DFT results

C14H14CdN4O4 (Iba2) by r²SCAN+rVV10 => effective mass of holes in the b direction 1.3 m0, effective mass of holes in the a direction 14 m0, c-axis hole mass mh,c 29 m0
Mg3[BPO4(OH)3]2·6H2O (P-1) by r²SCAN+rVV10 => hole mass 26° off [1−11] 13 m0, hole mass 12° off [1−1−1] 16 m0, hole mass 12° off [110] 20 m0
Tl2AgNbS4 (Fddd) by r²SCAN+rVV10 => effective mass of holes in the b direction 0.69 m0, effective mass of holes in the a direction 0.83 m0, c-axis hole mass mh,c 1.2 m0
beta-Na2UO4 (Pbca) by r2SCAN => c-axis hole mass mh,c 2.5 m0, effective mass of holes in the a direction 3.4 m0, effective mass of holes in the b direction 5.4 m0
Sr2TeI2 (P-3m1) by r²SCAN+rVV10 => effective hole mass parallel to the ab plane 1.1 m0, c-axis hole mass mh,c 6.1 m0
Cu2GaAlO4 (P-3m1) by r2SCAN => effective hole mass parallel to the ab plane 2.4 m0, c-axis hole mass mh,c 10 m0
ZrGe2F8 (C2/m) by r²SCAN+rVV10 => effective mass of holes in the b direction 2.1 m0, hole effective mass at 4° from the normal to the ab plane 2.4 m0, effective mass of holes at 4° to the a-axis 3.0 m0
YIn(PO4)2 (I-4m2) by r2SCAN => effective hole mass parallel to the ab plane 2.3 m0, c-axis hole mass mh,c 8.6 m0
CsNa2As (Pmmn) by r²SCAN+rVV10 => effective mass of holes in the a direction 0.49 m0, effective mass of holes in the b direction 2.5 m0, c-axis hole mass mh,c 8.8 m0
RbTlRuBr6 (P312) by r²SCAN+rVV10 => effective hole mass parallel to the ab plane 5.1 m0, c-axis hole mass mh,c 8.2 m0
Rb4P21I (Cmcm) by r²SCAN+rVV10 => c-axis hole mass mh,c 1.5 m0, effective mass of holes in the b direction 2.5 m0, effective mass of holes in the a direction 4.4 m0
Cs3RbNp2Se6 (C2/m) by r²SCAN+rVV10 => effective mass of holes in the b direction 0.89 m0, c-axis hole mass mh,c 2.7 m0, hole effective mass along a* 7.8 m0